Computed values

rhombohedral Ti<sub>5</sub>In<sub>2</sub>N<sub>3</sub> in R-3m
functional: r²SCAN
phonon-limited resistivity at 300 K along the best direction in r2SCAN, with any correction for spin-orbit coupling: 54.18 μΩ cm

tetragonal MnMoSrP<sub>2</sub> in I-4m2
functional: r²SCAN
interband ε2 (3 eV): 8.8
interband ε2 (5 eV): 7.4

In2PaTaO8 in Cmmm
functional: r²SCAN
hole mass (along a): 0.49 m_e
hole mass (along c): 2.4 m_e
hole mass (along b): 7.5 m_e

OsBr5Cl in P-1
functional: r²SCAN+rVV10
energy above hull: 70 meV/atom
cohesive energy: 2.67 eV/atom
density: 5.06 g/cm³
formation energy with spin-orbit coupling: -0.195 eV/atom

triclinic InSe<sub>3</sub> in P1, at 300 K
functional: r²SCAN+rVV10
frequency below which heat is carried (50%): 27 cm-1
frequency below which heat is carried (90%): 66 cm-1

BiB2O4F in P32, Bi vacancy
functional: HSE
transition level above valence band (+2/+1): 0.91 eV
transition level below conduction band (+2/+1): 5.04 eV
transition level above valence band (+1/0): 1.58 eV
transition level below conduction band (+1/0): 4.37 eV
transition level above valence band (0/-1): 1.79 eV
transition level below conduction band (0/-1): 4.16 eV

NiScGa15Sn7O40 in Pm, (001) surface, no spin
functional: r²SCAN
remark: may be polar
surface energy: 1.14 J/m²

monoclinic BaPuO<sub>8</sub>Te<sub>2</sub> in C2/m
functional: r²SCAN+rVV10
other spins edge below the valence band top: 0.31 eV
other spins edge above the conduction band bottom: 0.46 eV

monoclinic Mn<sub>4</sub>NiO<sub>8</sub> in C2/m
functional: r²SCAN+U
isochoric specific heat at 298 K: 0.574 J/(g K)

In2SnPb in I-4m2, +2% uniaxial strain along [010]
functional: r²SCAN
volume: 28.1 Å³ per atom

Cu2CdGeSTe3 in Cm
functional: PET-MAD-S 1.6 (machine-learned potential)
volume: 26.2 Å³ per atom

tetragonal TaY<sub>4</sub>N<sub>5</sub> in I4
functional: r²SCAN
bulk modulus: 167 GPa